Formula	Symmetry	Case	Theory	Result	observed
tetragonal AlBSb2	#115	-	DFT-LDA	lowest optical phonon frequency at Γ (imaginary shown as negative) 44.58 cm-1	-
orthorhombic ordered Ga0.8Al0.2P	#44	-	PET-OMat-S (machine-learned potential)	lowest optical phonon frequency at Γ (imaginary shown as negative) 81.24 cm-1; isotropic average of the lattice thermal conductivity tensor at room temperature 42.47 W/(m K); mean κ_lat of the monoisotopic crystal at room temperature 43.68 W/(m K)	-
tetragonal Ta3Cr	#123	-	SevenNet-l3i5 (machine-learned potential)	lowest optical phonon frequency at Γ (imaginary shown as negative) 79.21 cm-1	-
herzenbergite (tin monosulfide)	-	-1.5% uniaxial strain along [010]	GGA-PBEsol	lowest optical phonon frequency at Γ (imaginary shown as negative) 38.46 cm-1	-
orthorhombic TiIr	#65	-1.5% biaxial strain in the (001) plane	r2SCAN meta-GGA	lowest optical phonon frequency at Γ (imaginary shown as negative) 103.9 cm-1	-
Ag2ZnSiS4	Pc	-3% uniaxial strain along [001]	GGA-PBEsol	lowest optical phonon frequency at Γ (imaginary shown as negative) 36.71 cm-1	-
tetragonal Ca4PbTe5	#139	+1.8% shear strain between [100] and [001]	r2SCAN meta-GGA	lowest optical phonon frequency at Γ (imaginary shown as negative) 29.14 cm-1	-
LuScGa4S8	C2/m	-	r2SCAN meta-GGA	lowest optical phonon frequency at Γ (imaginary shown as negative) 46.14 cm-1	-
tetragonal HfV5Sn2	#115	-	PET-OMat-S (machine-learned potential)	lowest optical phonon frequency at Γ (imaginary shown as negative) 75.98 cm-1	-
cubic NiGaP	#216	-	DFT-LDA	lowest optical phonon frequency at Γ (imaginary shown as negative) 221.4 cm-1	-
C49 hafnium disilicide	-	at 8 GPa	HSE06 hybrid DFT	lowest optical phonon frequency at Γ (imaginary shown as negative) 125.5 cm-1	-
rhombohedral Y2AsTe	#166	on the lattice of Sc2AsTe	r2SCAN meta-GGA	lowest optical phonon frequency at Γ (imaginary shown as negative) 162.1 cm-1	-
In2Ga3P2Sb3	R3m	-	r2SCAN meta-GGA	lowest optical phonon frequency at Γ (imaginary shown as negative) 31.37 cm-1; isotropic average of the lattice thermal conductivity tensor at room temperature 10.48 W/(m K); phonon thermal conductivity κph in the plane normal to c at room temperature 12.32 W/(m K); mean κ_lat of the monoisotopic crystal at room temperature 10.60 W/(m K)	-
tetragonal lanthanum vanadate	-	-	GGA-PBEsol	lowest optical phonon frequency at Γ (imaginary shown as negative) 82.39 cm-1	-
monoclinic calcium peroxide	#15	+2% uniaxial strain along [010]	GGA-PBEsol	lowest optical phonon frequency at Γ (imaginary shown as negative) 166.9 cm-1; ε∞ (isotropic average) 3.477; long-wavelength refractive index n∞ averaged over polarisation directions 1.865	unstrained CaO2 (tetragonal, I4/mmm): refractive index = 1.895 (at 589 nm)
AuAl	P-6m2	-	r2SCAN meta-GGA	lowest optical phonon frequency at Γ (imaginary shown as negative) 181.5 cm-1	-
trigonal Ba2SeH2	#164	-	r2SCAN+D4	lowest optical phonon frequency at Γ (imaginary shown as negative) 71.63 cm-1; ε∞ (isotropic average) 4.069; long-wavelength refractive index n∞ averaged over polarisation directions 2.017; ne − no -0.005	-
TiTaAl4	Cmcm	-	MACE-MPA-0 (machine-learned potential)	lowest optical phonon frequency at Γ (imaginary shown as negative) 103.4 cm-1	-
monoclinic Mn2TiSe4	#8	-	GGA-PBEsol	lowest optical phonon frequency at Γ (imaginary shown as negative) 100.5 cm-1	-
cubic Ba2ScTaO6	#225	on the lattice of Ba2FeTaO6	GGA-PBEsol	lowest optical phonon frequency at Γ (imaginary shown as negative) 74.80 cm-1	-
tetragonal AgCuTl2S4	#121	-	PET-MAD-S 1.6 (machine-learned potential)	lowest optical phonon frequency at Γ (imaginary shown as negative) 44.55 cm-1	-
monoclinic Cu2Al2SeS3	#5	+2% uniaxial strain along [010], other dimensions held	GGA-PBEsol	lowest optical phonon frequency at Γ (imaginary shown as negative) 74.51 cm-1	-
tetragonal ordered Mg0.5Hg0.5Te	#115	+1% biaxial strain in the (001) plane	HSE06 hybrid DFT	lowest optical phonon frequency at Γ (imaginary shown as negative) 35.64 cm-1	-
tetragonal Cs2KZrOF5	#107	-	GGA-PBEsol	lowest optical phonon frequency at Γ (imaginary shown as negative) -31.06 cm-1	-
monoclinic ordered GaP0.625Sb0.375	#6	-	r2SCAN meta-GGA	lowest optical phonon frequency at Γ (imaginary shown as negative) 37.07 cm-1	-
rhombohedral Ti2InS	#160	-	GGA-PBEsol	lowest optical phonon frequency at Γ (imaginary shown as negative) 90.03 cm-1	-
tetragonal lithium zinc phosphate	#82	-0.5% uniaxial strain along [100]	GGA-PBEsol	lowest optical phonon frequency at Γ (imaginary shown as negative) 165.6 cm-1; ε∞ (isotropic average) 2.751; long-wavelength refractive index n∞ averaged over polarisation directions 1.659	-
Ba2CaWO6	C2/m	+2% uniaxial strain along [001]	GGA-PBEsol	lowest optical phonon frequency at Γ (imaginary shown as negative) 44.08 cm-1; ε∞ (isotropic average) 4.578; long-wavelength refractive index n∞ averaged over polarisation directions 2.140	-
cubic gallium vanadate	#216	-	LDA+U	lowest optical phonon frequency at Γ (imaginary shown as negative) -59.07 cm-1	-
CuY2S3	P-3m1	-	SevenNet-l3i5 (machine-learned potential)	lowest optical phonon frequency at Γ (imaginary shown as negative) -121.9 cm-1	-
cubic Hf3Al	#223	-	PET-OMat-S (machine-learned potential)	lowest optical phonon frequency at Γ (imaginary shown as negative) 77.06 cm-1	-
BaIr2Sb2	I4/mmm	-	PET-OMat-S (machine-learned potential)	lowest optical phonon frequency at Γ (imaginary shown as negative) 65.01 cm-1	-